{"formula": "1:2 ordered perovskite barium nickel niobate", "case": "neutral oxygen vacancy, Wyckoff 6i, x = 0.17, y = 0.83, z = 0.67, oxygen-rich growth", "xc": "r2SCAN+U", "defect formation energy [eV]": 6.1}